Calculated properties

β-Ga2O3 [C2/m], Be on Ga's site next to a vacancy of O; hybrid DFT (HSE06); pairing energy ((Be_{Ga}-Vac_{O})⁺ from Be_{Ga}⁻ + Vac_{O}²⁺, energy cost of separating the pair) 1.87 eV; pairing energy ((Be_{Ga}-Vac_{O})⁻ from Be_{Ga}⁻ + Vac_{O}⁰, energy cost of separating the pair) 0.25 eV
monoclinic hafnia [P2_1/c, monoclinic], pair made of a substitutional S impurity at the O site and a substitutional Sr impurity at the Hf site; hybrid DFT (HSE06) (remark: S_O–Sr_Hf(+4) may not be converged; the host may rearrange around Sr_Hf(0)); pairing energy ((S_{O}-Sr_{Hf})⁴⁺ from S_{O}⁴⁺ + Sr_{Hf}⁰, energy cost of separating the pair) 3.73 eV
zinc-blende Si0.5Ge0.5, pair made of a substitutional P impurity at the Si site and a substitutional Sb impurity at the Si site, an ordered alloy; DFT (r2SCAN) (remark: P_Si(+1) can rearrange into a lower defect); pairing energy ((P_{Si}-Sb_{Si})²⁺ from P_{Si}⁺ + Sb_{Si}⁺, energy cost of separating the pair) -0.27 eV
diamond cubic Si [Fd-3m], interstitial N next to interstitial N; DFT (r2SCAN); pairing energy ((N_{i}-N_{i})⁰ from N_{i}⁰ + N_{i}⁰, energy cost of separating the pair) 3.86 eV
4H-silicon carbide, pair made of a substitutional P impurity at the C site and a substitutional vanadium impurity at the Si site; hybrid DFT (HSE06); pairing energy ((P_{C}-V_{Si})²⁺ from P_{C}⁺ + V_{Si}⁺, energy cost of separating the pair) 0.28 eV; pairing energy ((P_{C}-V_{Si})⁺ from P_{C}⁺ + V_{Si}⁰, energy cost of separating the pair) 0.70 eV; pairing energy ((P_{C}-V_{Si})⁰ from P_{C}⁺ + V_{Si}⁻, energy cost of separating the pair) 1.15 eV
α-Al2O3 [R-3c], C on Al's site next to a vacancy of O; hybrid DFT (HSE06) (remark: C_Al–v_O can rearrange into a lower defect); pairing energy (Fermi level in the middle of the gap, energy cost of separating the pair) 1.88 eV; pairing energy (neutral defects, energy cost of separating the pair) 1.94 eV
InGaZnO4 [P2/m], F on O's site next to Mg on Zn's site, an ordered alloy; DFT (r2SCAN); pairing energy ((F_{O}-Mg_{Zn})⁺ from F_{O}⁺ + Mg_{Zn}⁰, energy cost of separating the pair) 0.07 eV
2H-molybdenum disulphide [P6_3/mmc, hexagonal], pair made of a substitutional P impurity at the S site and a H interstitial defect; hybrid DFT (HSE06); pairing energy (neutral defects, energy cost of separating the pair) 2.68 eV
alpha-quartz SiO2 [P3221], Zr on Si's site next to interstitial Cu; hybrid DFT (HSE06) (remark: the host may rearrange around Zr_Si–Cu_i(-1); the host may rearrange around Cu_i(-1)); pairing energy (Fermi level at the conduction band minimum, energy cost of separating the pair) 0.67 eV
wurtzite zinc oxide [P6_3mc, hexagonal], pair made of a substitutional Li impurity at the Zn site and the Zn vacancy; PBE0 (remark: Li_Zn probably holds its hole too weakly here); pairing energy ((Li_{Zn}-Vac_{Zn})²⁻ from Li_{Zn}⁻ + Vac_{Zn}⁻, energy cost of separating the pair) 0.02 eV; pairing energy ((Li_{Zn}-Vac_{Zn})³⁻ from Li_{Zn}⁻ + Vac_{Zn}²⁻, energy cost of separating the pair) -0.91 eV
cubic Y2O3 [Ia-3], N on O's site next to a vacancy of Y; DFT (r2SCAN); pairing energy ((N_{O}-Vac_{Y})⁴⁺ from N_{O}⁴⁺ + Vac_{Y}⁰, energy cost of separating the pair) 4.75 eV; pairing energy ((N_{O}-Vac_{Y})²⁺ from N_{O}²⁺ + Vac_{Y}⁰, energy cost of separating the pair) 5.61 eV; pairing energy ((N_{O}-Vac_{Y})⁺ from N_{O}²⁺ + Vac_{Y}⁻, energy cost of separating the pair) 5.47 eV; pairing energy ((N_{O}-Vac_{Y})⁰ from N_{O}⁰ + Vac_{Y}⁰, energy cost of separating the pair) 4.45 eV; pairing energy ((N_{O}-Vac_{Y})³⁻ from N_{O}⁰ + Vac_{Y}³⁻, energy cost of separating the pair) 0.06 eV
zinc-blende GaSb [F-43m], Si on Sb's site next to interstitial H; hybrid DFT (HSE06); pairing energy ((Si_{Sb}-H_{i})⁰ from Si_{Sb}⁻ + H_{i}⁺, energy cost of separating the pair) 0.86 eV
hexagonal boron nitride, pair made of a substitutional Mg impurity at the B site and the B vacancy; DFT (r2SCAN) (remark: Mg_B–v_B(0) can rearrange into a lower defect; Mg_B–v_B(0) has rearranged away from the named sites; Mg_B–v_B can rearrange into a lower defect; v_B can rearrange into a lower defect); pairing energy ((Mg_{B}-Vac_{B})⁰ from Mg_{B}⁰ + Vac_{B}⁰, energy cost of separating the pair) 4.11 eV
ordered Hf0.5Zr0.5O2 [Pc, monoclinic], pair made of a substitutional Ta impurity at the Hf site and a substitutional Y impurity at the Zr site, an ordered alloy; PBE0; pairing energy ((Ta_{Hf}-Y_{Zr})⁺ from Ta_{Hf}⁺ + Y_{Zr}⁰, energy cost of separating the pair) 0.14 eV; pairing energy ((Ta_{Hf}-Y_{Zr})⁰ from Ta_{Hf}⁺ + Y_{Zr}⁻, energy cost of separating the pair) 0.26 eV; pairing energy ((Ta_{Hf}-Y_{Zr})⁻ from Ta_{Hf}⁰ + Y_{Zr}⁻, energy cost of separating the pair) 0.13 eV
cubic boron arsenide, pair made of an As-on-B antisite and a substitutional C impurity at the As site; hybrid DFT (HSE06) (remark: As_B–C_As(0) can rearrange into a lower defect; As_B–C_As can rearrange into a lower defect); pairing energy ((As_{B}-C_{As})⁰ from As_{B}⁺ + C_{As}⁻, energy cost of separating the pair) 1.58 eV
rhombohedral LAO [R-3c, rhombohedral], pair made of a substitutional N impurity at the O site and the La vacancy; hybrid DFT (HSE06); pairing energy ((N_{O}-Vac_{La})³⁺ from N_{O}³⁺ + Vac_{La}⁰, energy cost of separating the pair) 4.12 eV; pairing energy ((N_{O}-Vac_{La})²⁺ from N_{O}³⁺ + Vac_{La}⁻, energy cost of separating the pair) 4.39 eV; pairing energy ((N_{O}-Vac_{La})⁺ from N_{O}³⁺ + Vac_{La}²⁻, energy cost of separating the pair) 3.62 eV; pairing energy ((N_{O}-Vac_{La})³⁻ from N_{O}⁰ + Vac_{La}³⁻, energy cost of separating the pair) 0.27 eV; pairing energy ((N_{O}-Vac_{La})⁴⁻ from N_{O}⁻ + Vac_{La}³⁻, energy cost of separating the pair) -0.50 eV
monoclinic zirconium dioxide, pair made of a substitutional Y impurity at the Zr site and the O vacancy; hybrid DFT (HSE06) (remark: the host may rearrange around Y_Zr(+1)); pairing energy (Fermi level at the host's own trapped hole's level, energy cost of separating the pair) 0.19 eV
ZB indium phosphide, pair made of a P-on-In antisite and a substitutional S impurity at the P site; DFT (r2SCAN); pairing energy ((P_{In}-S_{P})⁺ from P_{In}⁰ + S_{P}⁺, energy cost of separating the pair) 0.92 eV
CuAu-I ordered In0.5Ga0.5As, pair made of a substitutional Te impurity at the As site and a H interstitial defect, an ordered alloy; hybrid DFT (HSE06) (remark: the host may rearrange around Te_As–H_i(0)); pairing energy (Fermi level in the middle of the gap, energy cost of separating the pair) -0.34 eV; pairing energy (Fermi level at the conduction band minimum, energy cost of separating the pair) 0.29 eV; pairing energy (neutral defects, energy cost of separating the pair) 0.29 eV
wurtzite AlN [P63mc], Ge on Al's site next to Y on Al's site; hybrid DFT (HSE06); pairing energy (Fermi level at the valence band maximum, energy cost of separating the pair) -0.09 eV; pairing energy (Fermi level in the middle of the gap, energy cost of separating the pair) 0.02 eV; pairing energy (neutral defects, energy cost of separating the pair) 0.42 eV
magnesium oxide [Fm-3m, cubic], pair made of a substitutional Al impurity at the Mg site and a substitutional N impurity at the O site; hybrid DFT (HSE06) (remark: Al_Mg–N_O(+4) may not be converged); pairing energy ((Al_{Mg}-N_{O})⁴⁺ from Al_{Mg}⁺ + N_{O}³⁺, energy cost of separating the pair) -0.60 eV
cubic cadmium telluride, pair made of the Cd vacancy and the Te vacancy; hybrid DFT (HSE06); pairing energy ((Vac_{Cd}-Vac_{Te})²⁺ from Vac_{Cd}⁰ + Vac_{Te}²⁺, energy cost of separating the pair) 0.74 eV; pairing energy ((Vac_{Cd}-Vac_{Te})⁰ from Vac_{Cd}²⁻ + Vac_{Te}²⁺, energy cost of separating the pair) 1.62 eV
wurtzite gallium nitride, pair made of a substitutional Ca impurity at the Ga site and a substitutional P impurity at the N site; hybrid DFT (HSE06) (remark: Ca_Ga–P_N can rearrange into a lower defect); pairing energy (Fermi level in the middle of the gap, energy cost of separating the pair) -0.50 eV; pairing energy (Fermi level at the conduction band minimum, energy cost of separating the pair) -0.50 eV; pairing energy (neutral defects, energy cost of separating the pair) 0.12 eV
bixbyite indium(III) oxide, pair made of a substitutional Zr impurity at the In site and a F interstitial defect; PBE0 (remark: F_i can rearrange into a lower defect); pairing energy ((Zr_{In}-F_{i})⁺ from Zr_{In}⁺ + F_{i}⁰, energy cost of separating the pair) 0.48 eV; pairing energy ((Zr_{In}-F_{i})⁰ from Zr_{In}⁺ + F_{i}⁻, energy cost of separating the pair) 0.78 eV